tetragonal lanthanum sodium tantalum oxide LaNaTa2O7 (I-4m2, no. 119) | SevenNet-l3i5 (machine-learned potential) | volume of the conventional unit cell: 332.4 Å³ | number of atoms in the cell: 22
rhombohedral Al-Au compound AlAu (R-3m, no. 166) | GGA-PBE | volume of the conventional unit cell (hexagonal axes, 6 atoms): 104.6 Å³ | volume per atom: 17.44 Å³
orthorhombic indium aluminum titanium oxide InAl2TiO6 (Pna21, no. 33) | r2SCAN+U | cell volume V: 428.8 Å³ | number of atoms in the cell: 40 | volume per atom: 10.72 Å³
spinel ZnFe2O4 (Fd-3m) | GGA-PBE | unit cell volume (56 atoms): 612.6 Å³ | volume per atom: 10.94 Å³
tetragonal Ru-Mo-Ni-Al compound Ru2MoNiAl4 (P4mm, no. 99) | PET-OMat-S (machine-learned potential) | cell volume: 109.2 Å³ | number of atoms in the cell: 8
TaPb2CGe2 (P3m1) | PET-OMat-S (machine-learned potential) | volume of the conventional unit cell (6 atoms): 140.2 Å³ | volume per atom: 23.37 Å³
rhombohedral LaB2C (R-3m, no. 166) | GGA-PBEsol | unit-cell volume (hexagonal axes): 452.9 Å³ | number of atoms in the cell: 36
trigonal indium gallium yttrium nitride In4GaYN6 (P3, no. 143) | r2SCAN meta-GGA | unit cell volume: 182.4 Å³ | number of atoms in the cell: 12